Computed values

Mg2Ga2Te5 [C2], temperature: 300, grain: 50, mass of: Mg, mass: 112.0 by Boltzmann equation in the hybrid HSE06, with Mg's mass set to 112 -> direction-averaged κL (50 nm grains, 300 K, HSE06 phonon BTE, one element's mass modified) 1.19 W/(m K)